First-principles data

compound & symmetry & theory & remark & result \\
\hline
CoAg & Cmmm & PBEsol & another spin order may be lower & magnetic moment 1.68 μB per formula unit \\
CsLuZnSe$_3$ & Cmcm & HSE06 & - & total magnetic moment 0.00 μB/formula unit \\
Li7BiO6 & R3 & r2SCAN & - & net magnetic moment 0.00 μB/formula unit \\
ZrNiIr & P6$_3$/mmc & r2SCAN & - & magnetic moment 0.00 μB per formula unit \\
Li2MnBr5 & Cm & PBEsol & - & magnetic moment 0.00 μB per formula unit \\
Bi$_2$ThO$_4$Se & P4/mmm & r2SCAN & - & magnetic moment 0.00 μB per formula unit \\
NaLaZr$_2$N$_4$ & R-3m & HSE06 & - & magnetic moment 0.00 μB/formula unit \\
MgLa$_2$MnO$_6$ & R-3 & HISS & other calculations of this phase find no net moment & magnetic moment 3.0 μB/formula unit \\
BaFe$_9$P$_5$ & P6$_3$/mmc & PBE & another spin order may be lower & net moment per formula unit 10.11 μB \\
Dy$_6$WO$_{12}$ & R-3 & r2SCAN & 4f moments left out & net moment 0.00 μB/formula unit \\
Tc3CoSi2 & P4/mmm & PBE & - & magnetic moment 0.00 μB/formula unit \\
CsCl-type RhMn & - & SOGGA11 & other calculations of this phase find no net moment & total magnetic moment per formula unit 4.08 Bohr magnetons \\